{"compound": "PtS2Cl6", "space_group": "P-1", "system": "at 1 GPa", "method": "rev-vdW-DF2", "mean electron mass [electron masses]": 0.66}
{"compound": "trigonal BaHMgP", "space_group": "P3m1", "method": "WC", "mean electron mass [electron masses]": 0.37}
{"compound": "orthorhombic Br3ClCs2Mg", "space_group": "Immm", "method": "r2SCAN+rVV10", "mean electron mass [electron masses]": 0.39}
{"compound": "rhombohedral Cl2F12KRb", "space_group": "R-3", "system": "+1% (11-20) biaxial strain", "method": "DFT-PBEsol", "remark": "doubtful", "mean electron mass [electron masses]": 4.28}